{"formula": "HfNb8", "sg": "C2/m, No. 12", "xc": "r2SCAN", "EFG tensor eigenvalue Vzz for Hf [×10²¹ V/m²]": -4.06, "Hf quadrupolar asymmetry parameter ηQ": 0.82, "Hf quadrupolar coupling constant CQ (absolute value) [MHz]": 331, "highest pure quadrupole resonance frequency of hafnium [MHz]": 65.9}
{"formula": "CsBa(O2)2", "sg": "I4_1/amd, No. 141", "xc": "r2SCAN", "heat of formation [eV atom⁻¹]": -1.46}
{"formula": "Na2BeB2O5", "sg": "C2/c", "case": "F on O's site, site 8f at 0.17 0.09 0.87", "xc": "r2SCAN with HSE06 band edges", "ZPL (h⁺ capture at q = -1) [eV]": 4.50, "Franck–Condon shift for hole capture at charge -1 [eV]": 2.08, "mean phonon energy of the q → q + 1 hole-capture transition with q = -1 [meV]": 99, "classical barrier for nonradiative hole capture in charge state -1 [eV]": 0.71, "free-to-bound emission peak (radiative hole capture, initial q = -1) [eV]": 2.43, "luminescence band width at room temperature for capture of a hole by the defect with charge -1 [eV]": 1.09}
{"formula": "BaSr4Au", "sg": "C2/c", "xc": "r2SCAN", "bandgap calculated with spin–orbit coupling (SOC) [eV]": 0.00}
{"formula": "LaAgAl2Si", "sg": "Imm2, No. 44", "xc": "r2SCAN", "lightness in the CIE L*a*b* color space": 77, "a* coordinate in CIELAB color space": -2, "CIELAB b*": -3, "CIELAB chroma C*": 4}
{"formula": "Ga4C2SSe", "sg": "I-4", "xc": "MS2", "direction-averaged hole mass mh (harmonic mean) [m_0]": 0.285}
{"formula": "gadolinium ferroborate", "sg": "R32, No. 155", "xc": "r2SCANh", "elastic modulus C33 [GPa]": 221, "elastic modulus C44 [GPa]": 51.8, "elastic modulus C66 [GPa]": 75.4}
{"formula": "C16H11N3O2", "sg": "P-1, No. 2", "xc": "r2SCAN+rVV10 shifted to the HSE06 gap", "calculated absorption threshold measured from the band-gap energy [eV]": 0.79, "E_onset (direct absorption, α = 10/μm) [eV]": 3.22, "optical absorption coefficient for vertical transitions at a wavelength of 589 nm [per μm]": 0.43, "ideal solar conversion efficiency of a 0.5 micron thick PV cell without phonon-assisted absorption [%]": 9.2}
{"formula": "Rb3YCl6", "sg": "R-3, No. 148", "xc": "HISS", "calculated E_gap [eV]": 7.15}
{"formula": "CuBTeS", "sg": "Cc, No. 9", "xc": "HSE06", "calculated Eg^dir [eV]": 1.74, "bandgap calculated with spin–orbit coupling (SOC) [eV]": 1.71}
{"formula": "Zn5S2Se2Te", "sg": "I-4m2", "xc": "DD-PBE0+SOC", "calculated min. direct gap [eV]": 1.937}
{"formula": "zincblende magnesium monosulfide", "xc": "HSE06+D3", "heat of formation [eV atom⁻¹]": -1.60, "experimental value": "MgS (Fm-3m): formation enthalpy = -346 kJ/mol (298.15 K)"}